DFT results

crystal & symmetry & expt. & theory & remark & result \\
\hline
NiAlTaO$_4$(O$_2$) & P2$_1$ & - & r²SCAN+U & - & density ρ 6.79 g/cm^3; energy above the convex hull of competing phases 73 meV atom⁻¹ \\
VMoC2 & P63/mmc & - & r²SCAN & - & density ρ 7.39 g/cm^3; energy above the convex hull of competing phases 93 meV atom⁻¹; energy of cohesion 6.67 eV atom⁻¹; total DOS at the Fermi energy 0.42 per eV per atom \\
OsAsSe & P2$_1$/c & density = 10.77 g/cm³ (arsenopyrite type, 298 K, X-ray density) & r²SCAN & - & density ρ 10.59 g/cm^3; energy above the convex hull of competing phases -66 meV atom⁻¹; energy of cohesion 4.82 eV atom⁻¹ \\
HfTi$_2$N$_2$ & Immm & - & r²SCAN & - & density ρ 8.16 g/cm^3; energy above the convex hull of competing phases -17 meV atom⁻¹; energy of cohesion 6.74 eV atom⁻¹; total DOS at the Fermi energy 0.40 per eV per atom \\
Li$_2$MgMo$_6$Se$_8$ & P1 & - & r²SCAN & - & density ρ 6.11 g/cm^3; energy above the convex hull of competing phases -7 meV atom⁻¹; energy of cohesion 4.32 eV atom⁻¹ \\
PaGe$_3$ & Pm$\bar{3}$m & - & r²SCAN & - & density ρ 9.68 g/cm^3; energy above the convex hull of competing phases -44 meV atom⁻¹; energy of cohesion 4.91 eV atom⁻¹; total DOS at the Fermi energy 0.64 per eV per atom \\
Pb$_2$ZrTiO$_6$ & I4mm & - & r²SCAN & - & density ρ 7.94 g/cm^3; energy above the convex hull of competing phases 31 meV atom⁻¹; energy of cohesion 5.92 eV atom⁻¹ \\
LaMnCo$_2$ & R$\bar{3}$m & - & r²SCAN & - & density ρ 6.57 g/cm^3 \\
Be$_2$V(PO$_4$)$_2$ & P$\bar{3}$ & - & r²SCAN+U & - & density ρ 3.24 g/cm^3; energy above the convex hull of competing phases -27 meV atom⁻¹ \\
Cu$_6$CrO$_8$ & Fm$\bar{3}$m & - & r²SCAN & - & density ρ 5.11 g/cm^3; energy above the convex hull of competing phases 103 meV atom⁻¹; energy of cohesion 4.26 eV atom⁻¹ \\
amorphous Ge16Sb16Se68 & - & - & r²SCAN+rVV10 & a learned potential made the glass & density ρ 4.565 g/cm^3; E 15.817 GPa; mean coordination number (MCN) 2.523; mean nearest-neighbour bond distance 2.478 Å; formation energy per atom -0.169 eV atom⁻¹ \\
Sc$_2$TeSeH$_2$ & P$\bar{6}$m2 & - & r²SCAN & - & density ρ 5.411 g/cm^3; average nearest-neighbor distance ⟨d$_{NN}$⟩ 2.379 Å; unit cell dimension a 3.696 Å; lattice parameter c 7.742 Å; ⟨d$_{NN}$⟩ (Sc site, 3-fold coordination) 2.134 Å \\